Calculated properties

compound & space group & functional & result \\
\hline
NbSe$_{2}$ & No. 194 & optB88-vdW & volume of the conventional unit cell (Z = 4) 273.0 Å³ \\
AlFe$_{2}$Si & No. 225 & SevenNet-0 (machine-learned potential) & conventional cell volume 176.2 Å³; number of formula units Z 4 \\